Calculated properties

Sr2FeCuO4 (space group C2/m); DFT-HSE06; total spin moment per formula unit: 0.00 μB
monoclinic Ta6S; DFT-r2SCAN; total spin moment per formula unit: 0.00 μB
monoclinic lithium metavanadate (space group C2/c); r²SCAN+rVV10; total spin moment per formula unit: 0.00 μB
PbAu2Cl4 (space group P4/mmm); DFT-HSE06; total spin moment per formula unit: 0.00 μB
Ga2Ti7O6 (space group C2/m); DFT-r2SCAN; total spin moment per formula unit: 0.00 μB
D03 triiron aluminide; DFT-PBE; total spin moment per formula unit: 6.0 μB
CsHgUBr6 (space group P-31c); r²SCAN+U; total spin moment per formula unit: 0.00 μB
Cs2AgBAs2 (space group C2/m); DFT-r2SCAN; total spin moment per formula unit: 0.00 μB
CaMnAl2O6 (space group P21); r²SCAN+U (remark: the magnetic order is undecided); total spin moment per formula unit: 0.00 μB
Sr2Pd12Si7 (space group P-6); DFT-r2SCAN; total spin moment per formula unit: 0.00 μB
Ta2Ti3CN4 (space group P-6m2); DFT-HSE06 (remark: another spin order may be lower); total spin moment per formula unit: 3.58 μB
Nb5WOs2 (space group P3121); DFT-r2SCAN; total spin moment per formula unit: 0.00 μB
V3Sn (space group Cmcm); DFT-r2SCAN; total spin moment per formula unit: 0.00 μB
CaCrBr6 (space group R-3); DFT (LDA) (remark: another spin order may be lower); total spin moment per formula unit: 2.01 μB
MnCoSe2 (space group P-4m2); SCAN+rVV10 (remark: other calculations of this phase find no net moment); total spin moment per formula unit: 7.24 μB
ZrNiSi (space group P-62m); DFT-PBE; total spin moment per formula unit: 0.00 μB
La2AgInSe3S2 (space group Cmc21); r²SCAN+rVV10; total spin moment per formula unit: 0.00 μB
MoCo8 (space group I4/mmm); DFT-r2SCAN; total spin moment per formula unit: 13.20 μB
HfRuVN3 (space group I4mm); DFT-PBEsol (remark: another spin order may be lower); total spin moment per formula unit: 0.50 μB
C6H8FeN10O2S2 (space group C2/c); r²SCAN+rVV10; total spin moment per formula unit: 4.00 μB
SmBe2ScS5 (space group C2221); r²SCAN+rVV10 (remark: 4f moments left out); total spin moment per formula unit: 0.00 μB
CuCr2O4 (copper chromite) (space group I41/amd); HSE06+D3; total spin moment per formula unit: 0.00 μB
WVTe4 (space group P-6m2); rVV10 (remark: another spin order may be lower); total spin moment per formula unit: 0.96 μB
Na4ZnO3 (space group C2/m); DFT-r2SCAN; total spin moment per formula unit: 0.00 μB